First-principles data

MgV6As3P (P-6m2) by GGA-PBE => unit cell volume (11 atoms) 162.4 Å³
Mn3Ni (Fm-3m) by r2SCAN meta-GGA => unit cell volume (16 atoms) 212.5 Å³
Mg6Te5Se (C2/m) by SevenNet-l3i5 (machine-learned potential) => unit cell volume 616.3 Å³, number of formula units Z 2
WMoTe4 (Cm) by rev-vdW-DF2 => unit cell volume 307.0 Å³, number of formula units Z 2
ScTaO4 (P-4m2) by r2SCAN meta-GGA => cell volume V (Z = 1) 63.44 Å³
AuBiSe2 (P3m1) by PBE+D3(BJ) => volume of the conventional unit cell (4 atoms) 115.0 Å³
Ag2HgSnSTe3 (Cm) by GGA-PBEsol => unit cell volume 485.2 Å³, number of formula units Z 2
Sr2CoTaO6 (Fm-3m) by r2SCAN meta-GGA => volume of the unit cell (Z = 4) 468.4 Å³